formula	symmetry	functional	result
Ge3SSeTe	No. 107	DFT (PBEsol)	unit-cell volume (12 atoms) 271.3 Å³
Nb3MoS2Se6	No. 156	rev-vdW-DF2	volume of the conventional unit cell (Z = 1) 251.6 Å³
MgZn2WAs4	No. 121	DFT-LDA	unit cell volume (Z = 2) 366.1 Å³
Y2Ni3InGe4	P-4m2	r2SCAN+rVV10	unit cell volume 169.5 Å³; number of formula units Z 1
Ir2Si3	No. 116	r2SCAN meta-GGA	conventional cell volume 287.8 Å³; number of formula units Z 4
Ag3SF2	No. 71	DFT (PBEsol)	unit-cell volume (Z = 2) 187.4 Å³
Y2Pd5Ge3	No. 36	r2SCAN meta-GGA	cell volume 702.8 Å³; number of formula units Z 4; volume per atom 17.57 Å³
Ag2TeS	No. 4	r2SCAN meta-GGA	unit cell volume 196.2 Å³; number of formula units Z 2
YAu2Cd	Fm-3m	PET-OMat-S (machine-learned potential)	conventional cell volume (Z = 4) 339.7 Å³; volume per atom 21.23 Å³
KAg(NO3)F	P212121	r2SCAN meta-GGA	unit cell volume 422.5 Å³; number of atoms in the cell 28
BiScO4	No. 109	r2SCAN meta-GGA	cell volume 311.0 Å³; number of formula units Z 4; volume per atom 12.96 Å³
Zr4TiMoN6	No. 156	SevenNet-0 (machine-learned potential)	volume of the conventional unit cell (Z = 1) 138.0 Å³
BaCaNi3Ge2	No. 51	r2SCAN meta-GGA	unit cell volume (14 atoms) 280.1 Å³; volume per atom 20.01 Å³
Ag2BeSnSe4	I-42m	r2SCAN meta-GGA	volume of the conventional unit cell (Z = 2) 391.4 Å³
CoNiW2As4	No. 164	r2SCAN meta-GGA	cell volume V (Z = 1) 120.0 Å³
Si	-	PBEsol+SOC	cell volume 160.6 Å³; number of atoms in the cell 8
Cs2Ga2GeSb4	No. 72	r2SCAN meta-GGA	volume of the unit cell (Z = 4) 1306 Å³; volume per atom 36.27 Å³
alpha-ZrW2O8	-	rVV10	unit cell volume 803.4 Å³; number of formula units Z 4; volume per atom 18.26 Å³
Cr2N	No. 162	r2SCAN meta-GGA	unit-cell volume 92.43 Å³; number of atoms in the cell 9
MgSc3O	No. 65	SevenNet-0 (machine-learned potential)	conventional cell volume 350.3 Å³; number of atoms in the cell 20; volume per atom 17.52 Å³
hexagonal Laves phase HfFe2	-	DFT (PBEsol)	volume of the conventional unit cell (Z = 4) 162.2 Å³; volume per atom 13.51 Å³
2H-CuGaO2	No. 194	DFT-LDA	volume of the conventional unit cell 84.87 Å³; number of atoms in the cell 8
Cs2TlCrF6	No. 225	r2SCAN+U	unit cell volume (Z = 4) 771.6 Å³
SnGeO4	No. 71	r2SCAN meta-GGA	cell volume 513.5 Å³; number of atoms in the cell 48
alpha-Ga2O3	-	DFT (PBEsol)	unit-cell volume (hexagonal axes) 291.8 Å³; number of formula units Z 6
W7Mo	C2/m	PET-OMAD-S (machine-learned potential)	volume of the conventional unit cell 250.6 Å³; number of atoms in the cell 16
La2Y2TeSe3At4	No. 8	r2SCAN+D3(BJ)-ATM	unit cell volume 919.2 Å³; number of atoms in the cell 24; volume per atom 38.30 Å³
LaBiNi2O6	No. 7	r2SCAN+U	conventional cell volume (Z = 2) 239.6 Å³
InGa3P3As	No. 160	GFN1-xTB (tight binding)	unit cell volume (hexagonal axes) 561.6 Å³; number of formula units Z 3; volume per atom 23.40 Å³
Pb2ScTaO6	No. 38	RPBE	volume of the conventional unit cell 291.6 Å³; number of formula units Z 2; volume per atom 14.58 Å³
Ta2NbSb	No. 40	r2SCAN meta-GGA	conventional cell volume 293.3 Å³; number of atoms in the cell 16; volume per atom 18.33 Å³
TaRu3	No. 221	DFT (PBEsol)	cell volume V (4 atoms) 57.35 Å³